Computed values

## SrGe2O5 [P-1]
DFT (r2SCAN) results
unit cell volume: 192.4 Å³
number of formula units Z: 2

## MgNi4Ga3 [R-3m]
DFT (PBEsol) results
volume of the conventional unit cell (hexagonal axes, 24 atoms): 292.6 Å³

## CeSnSe4 [Imm2]
r2SCAN+rVV10 results
unit-cell volume (Z = 2): 337.2 Å³

## Cu2ScAlS2Se2 [C2]
PET-OMat-S (machine-learned potential) results
conventional cell volume (Z = 2): 344.4 Å³

## CrB2O3F2 [C2/m]
r2SCAN+rVV10 results
unit cell volume: 305.0 Å³
number of formula units Z: 4
volume per atom: 9.530 Å³

## InGa5B2Sb8 [R3m]
hybrid DFT (HSE06) results
volume of the conventional unit cell (hexagonal axes): 1287 Å³
number of atoms in the cell: 48

## NaGa4 [I4/mmm]
PET-OMAD-S (machine-learned potential) results
cell volume: 195.6 Å³
number of atoms in the cell: 10
volume per atom: 19.56 Å³

## DyNiAl2 [Cmcm]
DFT (r2SCAN) results
volume of the conventional unit cell (Z = 4): 281.3 Å³

## LaRhP [P-6m2]
DFT (PBEsol) results
volume of the unit cell (3 atoms): 60.15 Å³
volume per atom: 20.05 Å³

## BAlPSb [Pmm2]
DFT (PBE) results
volume of the unit cell (Z = 1): 77.65 Å³

## Na6OSe2 [P-3m1]
hybrid DFT (HSE06) results
cell volume (9 atoms): 181.0 Å³

## Sn2Mo2Se7Te [Pm]
PBE+D3(BJ) results
unit cell volume (12 atoms): 293.4 Å³

## Ta2Ir5Si [I4/mmm]
DFT (r2SCAN) results
cell volume: 1920 Å³
number of formula units Z: 16

## Cs2SeBr6 [Fm-3m]
DFT (PBEsol) results
volume of the unit cell: 1217 Å³
number of formula units Z: 4

## NiCuAl2 [P4/mmm]
DFT-LDA results
unit-cell volume (4 atoms): 47.26 Å³

## Sb2Te2Se [R-3m]
r2SCAN+D4 results
cell volume (hexagonal axes, 30 atoms): 930.3 Å³
volume per atom: 31.01 Å³

## CaVO2F3 [Cc]
DFT (r2SCAN) results
conventional cell volume: 386.1 Å³
number of atoms in the cell: 28

## NaAgPo [P4/nmm]
DFT-LDA results
unit cell volume (6 atoms): 150.9 Å³

## Ni2MoWGe4Si4 [C222]
hybrid DFT (HSE06) results
cell volume V: 334.4 Å³
number of formula units Z: 2

## BaCF [C2/m]
DFT (PBEsol) results
unit cell volume (12 atoms): 249.5 Å³
volume per atom: 20.79 Å³

## CrW3Cu4Al4 [I4mm]
hybrid DFT (HSE06) results
cell volume V: 332.8 Å³
number of atoms in the cell: 24

## GdPtHgCd [F-43m]
PBEsol+U results
unit cell volume: 330.0 Å³
number of formula units Z: 4

## antiperovskite La3PbC
DFT (r2SCAN) results
cell volume V (Z = 1): 144.7 Å³

## Pb2CoNbO6 [Fm-3m]
DFT (PBEsol) results
remark: doubtful: the cells may be in different spin or electronic states, so their differences needn't come from the stated change
unit-cell volume (Z = 4): 469.6 Å³
volume per atom: 11.74 Å³